Computed values

Task: estimate the r²SCAN result for rubidium neptunium fluoride (Rb3NpF8) (I4/mmm, tetragonal).
Answer: cell volume 458.9 Å³ and number of atoms in the cell 24